Simulation summary

Compound & Symmetry & System & Functional & Remark & Wavenumber of the lowest-lying optical phonon at the Brillouin zone centre (negative if imaginary) [1/cm] \\
\hline
CsF$_{6}$Fe & R$\bar{3}$m & in the unit cell of FrFeF$_{6}$ & r2SCAN meta-GGA & - & -27.29 \\
2H-vanadium ditelluride & P6$_{3}$/mmc & - & rVV10 & - & 21.27 \\
Cu$_{4}$GeS$_{6}$Si & Cm & - & DFT (PBEsol) & - & 66.89 \\
Co$_{5}$Cr & P$\bar{6}$2m & in the unit cell of CrIr$_{5}$ & r2SCAN meta-GGA & doubtful: this method may have relaxed the cell to another structure than the given one & -307.8 \\
Ir2AgZn4 & Cmmm & - & SevenNet-l3i5 (machine-learned potential) & - & 42.85 \\
CMoNTa & Pmm2 & - & DFT (PBEsol) & - & 197.3 \\
AgAuK$_{2}$Te$_{2}$ & P$\bar{6}$m2 & - & MACE-MPA-0 (machine-learned potential) & - & 24.52 \\
HfMg$_{2}$N$_{4}$Zr & P2/m & - & PET-OMAD-S+D3(BJ) (machine-learned potential) & - & 116.2 \\